Calculated properties

According to DFT-r2SCAN, LaMg2Zn3 (P6/mmm) has an energy above the hull (EAH) of 54 meV atom⁻¹, a cohesive energy per atom of 2.19 eV atom⁻¹, an electronic density of states at the Fermi level N(EF) of 0.40 per eV per atom, a γ_bare of 5.58 mJ/(mol K²) and a density ρ of 5.21 g/cc.

According to PBEsol+DMFT, RuAl2 (I4/mmm) has a Sommerfeld parameter γ of 0.648 mJ/(mol K²).

At the PBEsol+DMFT level, Bf-titanium monoboride (TiB) shows a Sommerfeld parameter γ of 2.698 mJ/(mol K²). Experimentally, TiB (Pnma) has a Sommerfeld coefficient of 2.96 mJ/(mol K²).

According to PBEsol+DMFT, Ru2AgNiAl4 (P4mm) has a Sommerfeld parameter γ of 8.064 mJ/(mol K²).

According to PBEsol+DMFT, CoIr7 (Fm-3m) has a Sommerfeld parameter γ of 35.392 mJ/(mol K²).

According to DFT-r2SCAN, BaPdInSn (R3m) has an energy above the hull (EAH) of 66 meV atom⁻¹, a cohesive energy per atom of 3.61 eV atom⁻¹, an electronic density of states at the Fermi level N(EF) of 0.50 per eV per atom, a γ_bare of 4.72 mJ/(mol K²), a density ρ of 6.71 g/cc and an E_form (SOC) of -0.664 eV atom⁻¹.

At the DFT-r2SCAN level, Zr2Ni3In5 (Cmc21) shows an energy above the hull (EAH) of 66 meV atom⁻¹, a cohesive energy per atom of 4.05 eV atom⁻¹, an electronic density of states at the Fermi level N(EF) of 0.42 per eV per atom, a γ_bare of 9.8 mJ/(mol K²) and a density ρ of 8.43 g/cc.

According to r²SCAN+rVV10, Sr3LaP3 (P213) has a vib. entropy (50 K) of 29.4 J/(mol K), a vib. entropy (100 K) of 90.3 J/(mol K), a vib. entropy (200 K) of 186.9 J/(mol K), a vib. entropy (298 K) of 251.3 J/(mol K), a vib. entropy (600 K) of 370.3 J/(mol K) and a vib. entropy (1000 K) of 458.5 J/(mol K).

At the PBEsol+DMFT level, the (100) surface of Ba2CuN2 (I4/mmm) (8.0 Å film) shows a Sommerfeld parameter γ of 12.830 mJ/(mol K²).

According to DFT-PBEsol, Ti2Rh (I4/mmm) has a softest optical mode frequency at q = 0 (negative if unstable) of 179.1 cm⁻¹, a coefficient of linear expansion at 300 K averaged over the three principal axes of 8.242 10⁻⁶/K, a Grüneisen parameter at 300 K of 1.681, an isobaric heat capacity at 300 K of 70.26 J/(mol K) and an entropy at 298.15 K of 82.08 J/(mol K).

At the PBEsol+DMFT level, FeZn7 (Fm-3m) shows a Sommerfeld parameter γ of 24.912 mJ/(mol K²).

According to DFT-r2SCAN, CrMnAl2 (P4mm) has an energy above the hull (EAH) of 156 meV atom⁻¹, a cohesive energy per atom of 3.60 eV atom⁻¹, an electronic density of states at the Fermi level N(EF) of 0.53 per eV per atom, a γ_bare of 4.96 mJ/(mol K²) and a density ρ of 4.84 g/cc.

At the PBEsol+DMFT level, RuGa2Al6 (P-62m) shows a Sommerfeld parameter γ of 5.931 mJ/(mol K²).

According to DFT-r2SCAN, SrCu2InS4 (I-42m) has an energy above the hull (EAH) of 80 meV atom⁻¹, a cohesive energy per atom of 3.91 eV atom⁻¹, an electronic density of states at the Fermi level N(EF) of 0.44 per eV per atom, a γ_bare of 8.40 mJ/(mol K²) and a density ρ of 4.54 g/cc.

According to DFT-r2SCAN, non-crystalline Ni50Ti28B22 (at.%) (remark: a learned potential made the glass) has a density of states N(EF) of 0.63 per eV per atom and a bare electronic specific heat coefficient of 1.8 ×10⁻⁴ k_B/K per atom.

At the r²SCAN+U level, Cs2MnV2O6Br2 (Cmm2) shows a Cv(50 K) of 117 J/(mol K), a Cv(100 K) of 178 J/(mol K), a Cv(200 K) of 235 J/(mol K), a Cv(298 K) of 264 J/(mol K), a Cv(600 K) of 302 J/(mol K) and a Cv(1000 K) of 316 J/(mol K).

At the PBEsol+DMFT level, a sheet of HfZrVS6 (P312) (1 layer) shows a Sommerfeld parameter γ of 83.880 mJ/(mol K²).

At the DFT-r2SCAN level, Gd3Mg2Au3In (Amm2) shows an energy above the hull (EAH) of 0.0 meV atom⁻¹, a cohesive energy per atom of 3.88 eV atom⁻¹, an electronic density of states at the Fermi level N(EF) of 0.63 per eV per atom, a γ_bare of 13.32 mJ/(mol K²), a density ρ of 9.79 g/cc and an E_form (SOC) of -0.782 eV atom⁻¹.

According to DFT-r2SCAN, K2CaCu3F12 (C2/m) has an energy above the hull (EAH) of 18 meV atom⁻¹, a cohesive energy per atom of 3.92 eV atom⁻¹, an electronic density of states at the Fermi level N(EF) of 0.22 per eV per atom, a γ_bare of 9.2 mJ/(mol K²) and a density ρ of 3.46 g/cc.

According to DFT-r2SCAN, MgTi2Pt3 (P4/mmm) has an energy above the hull (EAH) of 10 meV atom⁻¹, a cohesive energy per atom of 5.66 eV atom⁻¹, an electronic density of states at the Fermi level N(EF) of 0.44 per eV per atom, a γ_bare of 6.24 mJ/(mol K²), a density ρ of 12.65 g/cc and an E_form (SOC) of -0.955 eV atom⁻¹.

According to PBEsol+DMFT, MoB3 (R-3m) (+0.8% biaxial strain in the (0001) plane) has a Sommerfeld parameter γ of 1.168 mJ/(mol K²).

According to r²SCAN+U, InTiF6 (P-1) has a Cv(50 K) of 36.8 J/(mol K), a Cv(100 K) of 86.4 J/(mol K), a Cv(200 K) of 143.2 J/(mol K), a Cv(298 K) of 168.0 J/(mol K), a Cv(600 K) of 190.4 J/(mol K) and a Cv(1000 K) of 196.0 J/(mol K).

According to DFT-r2SCAN, barium tungsten oxide (BaWO4) (I41/amd) has a vib. entropy (50 K) of 24.0 J/(mol K), a vib. entropy (100 K) of 61.8 J/(mol K), a vib. entropy (200 K) of 121.8 J/(mol K), a vib. entropy (298 K) of 165.0 J/(mol K), a vib. entropy (600 K) of 254.4 J/(mol K) and a vib. entropy (1000 K) of 326.4 J/(mol K). Experimentally, BaWO4 (tetragonal, I41/a) has a standard entropy of 152 J/(mol K).

According to a learned potential, harmonic, on a structure that the potential relaxed and DFT didn't, Ba11Mn24GeSb24 (Imm2) (element: Ge) has an edge ratio ν_high/ν_low of the lowest-lying vibrational band gap predicted by an ML potential (1 for a gapless spectrum) of 1, a zero-point vibrational energy (ZPVE) from a machine-learning interatomic potential of 21.1 meV atom⁻¹, a MLIP vibrational entropy S_vib at 298 K of 2628 J/(mol K), an average vibrational frequency of Ge from a machine-learning potential of 57 cm⁻¹ and a 1D u_rms (Ge, 298 K, ML potential) of 0.294 Å.